First-principles data

crystal	space group	theory	result
rhombohedral Mg2B	R-3m, No. 166	r²SCAN	ΔE_hull 20 meV per atom; cohesive energy 3.27 eV atom⁻¹; density of states at the Fermi energy 0.28 per eV per atom; unrenormalized Sommerfeld coefficient γ_0 2.01 mJ/(mol K²); D_calc 2.08 g/cm³
rhombohedral Sr8AuN4	R-3m, No. 166	r2SCAN+rVV10	ΔE_hull 0.0 meV per atom; cohesive energy 3.70 eV atom⁻¹; density of states at the Fermi energy 0.22 per eV per atom; unrenormalized Sommerfeld coefficient γ_0 6.8 mJ/(mol K²); D_calc 4.34 g/cm³; formation energy per atom including spin-orbit coupling -0.733 eV atom⁻¹
monoclinic Tm2Co3Si5	C2/c, No. 15	r²SCAN	ΔE_hull 0.0 meV per atom; density of states at the Fermi energy 0.37 per eV per atom; unrenormalized Sommerfeld coefficient γ_0 8.7 mJ/(mol K²); D_calc 7.63 g/cm³; total magnetic moment μ_tot excluding 4f electrons 0.63 μB per formula unit
hexagonal SrCaPt2	P-6m2, No. 187	r²SCAN	ΔE_hull 24 meV per atom; cohesive energy 4.73 eV atom⁻¹; density of states at the Fermi energy 0.31 per eV per atom; unrenormalized Sommerfeld coefficient γ_0 2.92 mJ/(mol K²); D_calc 8.32 g/cm³; formation energy per atom including spin-orbit coupling -0.861 eV atom⁻¹
cubic ScNiCuSn	F-43m, No. 216	r²SCAN	ΔE_hull 59 meV per atom; cohesive energy 4.41 eV atom⁻¹; density of states at the Fermi energy 0.38 per eV per atom; unrenormalized Sommerfeld coefficient γ_0 3.56 mJ/(mol K²); D_calc 7.66 g/cm³; formation energy per atom including spin-orbit coupling -0.450 eV atom⁻¹
rhombohedral MnIn2Se2S2	R3m, No. 160	r2SCAN+rVV10	ΔE_hull 91 meV per atom; cohesive energy 3.64 eV atom⁻¹; density of states at the Fermi energy 0.08 per eV per atom; unrenormalized Sommerfeld coefficient γ_0 1.26 mJ/(mol K²); D_calc 4.86 g/cm³
monoclinic Pd5Au2	C2/c, No. 15	r²SCAN	ΔE_hull 39 meV per atom; cohesive energy 3.93 eV atom⁻¹; density of states at the Fermi energy 1.11 per eV per atom; unrenormalized Sommerfeld coefficient γ_0 18.34 mJ/(mol K²); D_calc 13.97 g/cm³; formation energy per atom including spin-orbit coupling -0.033 eV atom⁻¹
orthorhombic Ca2Rh4Sn3	Cmce, No. 64	r²SCAN	ΔE_hull 1 meV per atom; cohesive energy 4.62 eV atom⁻¹; density of states at the Fermi energy 0.39 per eV per atom; unrenormalized Sommerfeld coefficient γ_0 8.37 mJ/(mol K²); D_calc 7.96 g/cm³; formation energy per atom including spin-orbit coupling -0.647 eV atom⁻¹
Ba2AgGa4Sn3	P-4m2	r²SCAN	ΔE_hull 64 meV per atom; cohesive energy 3.22 eV atom⁻¹; density of states at the Fermi energy 0.43 per eV per atom; unrenormalized Sommerfeld coefficient γ_0 10.2 mJ/(mol K²); D_calc 6.46 g/cm³; formation energy per atom including spin-orbit coupling -0.412 eV atom⁻¹
tetragonal Zr3Mn2Pt	P4/mmm, No. 123	r²SCAN	ΔE_hull 133 meV per atom; cohesive energy 5.23 eV atom⁻¹; density of states at the Fermi energy 1.00 per eV per atom; unrenormalized Sommerfeld coefficient γ_0 14.10 mJ/(mol K²); D_calc 8.59 g/cm³; formation energy per atom including spin-orbit coupling -0.361 eV atom⁻¹
trigonal Ba3TiNb2O9	P-3m1, No. 164	r2SCAN+U	ΔE_hull 0.0 meV per atom; density of states at the Fermi energy 0.22 per eV per atom; unrenormalized Sommerfeld coefficient γ_0 7.8 mJ/(mol K²); D_calc 6.49 g/cm³
tetragonal SrPa4O10	I4/mmm, No. 139	r²SCAN	ΔE_hull 29 meV per atom; cohesive energy 7.55 eV atom⁻¹; density of states at the Fermi energy 0.34 per eV per atom; unrenormalized Sommerfeld coefficient γ_0 11.9 mJ/(mol K²); D_calc 9.46 g/cm³; formation energy per atom including spin-orbit coupling -3.859 eV atom⁻¹
tetragonal BaAg2SbAs	P4/nmm, No. 129	r2SCAN+rVV10	ΔE_hull 21 meV per atom; cohesive energy 3.46 eV atom⁻¹; density of states at the Fermi energy 0.41 per eV per atom; unrenormalized Sommerfeld coefficient γ_0 4.80 mJ/(mol K²); D_calc 7.32 g/cm³; formation energy per atom including spin-orbit coupling -0.573 eV atom⁻¹
monoclinic RbKPS4	P2_1/m, No. 11	r2SCAN+rVV10	ΔE_hull 102 meV per atom; cohesive energy 3.40 eV atom⁻¹; density of states at the Fermi energy 0.07 per eV per atom; unrenormalized Sommerfeld coefficient γ_0 1.12 mJ/(mol K²); D_calc 2.21 g/cm³
tetragonal DyCoGa5	P4/mmm, No. 123	r²SCAN	ΔE_hull 0.0 meV per atom; density of states at the Fermi energy 0.25 per eV per atom; unrenormalized Sommerfeld coefficient γ_0 4.13 mJ/(mol K²); D_calc 8.04 g/cm³
tetragonal ScTi2ZnN	P4/mmm, No. 123	r²SCAN	ΔE_hull 45 meV per atom; cohesive energy 4.93 eV atom⁻¹; density of states at the Fermi energy 0.48 per eV per atom; unrenormalized Sommerfeld coefficient γ_0 5.65 mJ/(mol K²); D_calc 4.99 g/cm³